Simulation summary

When Rb2CoCl5 in P2/m is calculated with r2SCAN+U+rVV10, the cell volume is 228.2 Å³ and the number of formula units Z is 1.
When NbSrNO<sub>2</sub> in P4/mmm is calculated with WC, the cell volume is 65.11 Å³ and the number of formula units Z is 1.
When CsLi2P in R-3m is calculated with DFT (PBEsol), the cell volume (hexagonal axes) is 295.6 Å³, the number of atoms in the cell is 12 and the volume per atom is 24.63 Å³.
We ran EAM (force field) on AlCuCoTa in F-43m and found that its cell volume (16 atoms) is 223.3 Å³.